1. GeS2 (I-42d): r²SCAN, harmonic ratio of upper to lower edge energy of the lowest-energy phonon gap with the r2SCAN meta-GGA (taken as 1 if gapless) 1.49, DFT-r2SCAN zero point energy 43.8 meV/atom, r2SCAN vibrational entropy at 298 K 85.8 J/(mol K); vs lab value: GeS2 (phase not stated): standard entropy = 87 J/(mol K) (298 K)
2. Ge3O8Zn2 (C2/m): r²SCAN, harmonic ratio of upper to lower edge energy of the lowest-energy phonon gap with the r2SCAN meta-GGA (taken as 1 if gapless) 1, DFT-r2SCAN zero point energy 75.6 meV/atom, r2SCAN vibrational entropy at 298 K 213 J/(mol K)
3. SrTeO4 (strontium tellurate) (Pbcn): r²SCAN, harmonic ratio of upper to lower edge energy of the lowest-energy phonon gap with the r2SCAN meta-GGA (taken as 1 if gapless) 1.04, DFT-r2SCAN zero point energy 67.4 meV/atom, r2SCAN vibrational entropy at 298 K 126.0 J/(mol K)
4. BaCu3S3 (Pm-3n), element: Ba: r²SCAN, harmonic ratio of upper to lower edge energy of the lowest-energy phonon gap with the r2SCAN meta-GGA (taken as 1 if gapless) 1.21, DFT-r2SCAN zero point energy 30.5 meV/atom, r2SCAN vibrational entropy at 298 K 266.0 J/(mol K), average vibrational frequency of Ba (r2SCAN) 45 cm-1, mean force constant of Ba (r2SCAN) 19 N/m